Simulation summary

According to r²SCAN+rVV10, PdSe3Te4Y8 (R-3m) has an intraband plasma frequency of 2.27 eV, an rms electron group velocity at E_F of 3.72 ×10⁵ m/s, a product of electrical resistivity ρ and carrier mean free path λ of 39.6 ×10⁻¹⁶ Ω m², a minimum plasma energy ħω_p of 2.23 eV, a highest plasma frequency ω_p in any direction of 2.36 eV and a product of resistivity and electron mean free path along the most favourable axis of 35.8 ×10⁻¹⁶ Ω m². According to DFT (r2SCAN), OsPtSc2 (Fm-3m) has an intraband plasma frequency of 3.53 eV, an rms electron group velocity at E_F of 6.21 ×10⁵ m/s and a product of electrical resistivity ρ and carrier mean free path λ of 26.4 ×10⁻¹⁶ Ω m². According to r²SCAN+rVV10, InNi2Te3 (P-3m1) has an intraband plasma frequency of 3.56 eV, an rms electron group velocity at E_F of 5.33 ×10⁵ m/s, a product of electrical resistivity ρ and carrier mean free path λ of 22.5 ×10⁻¹⁶ Ω m², a minimum plasma energy ħω_p of 2.81 eV, a highest plasma frequency ω_p in any direction of 3.88 eV and a product of resistivity and electron mean free path along the most favourable axis of 19.0 ×10⁻¹⁶ Ω m². At the DFT (r2SCAN) level, AuCa3Sn2 (P4/mmm) shows an intraband plasma frequency of 5.45 eV, an rms electron group velocity at E_F of 8.16 ×10⁵ m/s, a product of electrical resistivity ρ and carrier mean free path λ of 15.2 ×10⁻¹⁶ Ω m², a minimum plasma energy ħω_p of 3.06 eV, a highest plasma frequency ω_p in any direction of 6.32 eV and a product of resistivity and electron mean free path along the most favourable axis of 11.8 ×10⁻¹⁶ Ω m².